Zn3Ca3Te2O12 in #230, temperature: 300, mass of: Te, mass: 88.9 | Boltzmann equation in r2SCAN, with Te's mass set to 88.9 | mean width of the phonons, as a share of their frequency, at 300 K by the Boltzmann equation in r2SCAN, with one element's mass changed: 2.1 % | share of the heat-carrying phonons' scattering that is by four-phonon collisions at 300 K by the Boltzmann equation in r2SCAN, with one element's mass changed: 4 %